Simulation summary

compound  symmetry  functional  result
Ag4HfTe4  I-42m  r2SCAN and r2SCAN+rVV10  ε_inf 7.85; ionic dielectric constant ε_ion 1.07; n 2.80; Δn 0.000; reflectance in the transparent region below the gap 0.225; αel 44.3 Å³ per formula unit
Cu3VO6  Cmc21  HSE06, on the structure from r2SCAN+U  ε_inf 4.76
NiSeO3  Pnma  HSE06  ε_inf 4.24; n 2.06; Δn 0.147; reflectance in the transparent region below the gap 0.120; αel 6.84 Å³ per formula unit
Ca3AlAs3  Pnma  HSE06  ε_inf 8.20; n 2.86; Δn 0.077; reflectance in the transparent region below the gap 0.233; αel 29.0 Å³ per formula unit